First-principles data

monoclinic titanium trisulfide (P2_1/m, No. 11)
functional: PBE+D3(BJ)
unit cell volume (8 atoms): 142.1 Å³

orthorhombic Cu2SiSe3 (Imm2, No. 44)
functional: DFT-r2SCAN
cell volume (Z = 2): 248.2 Å³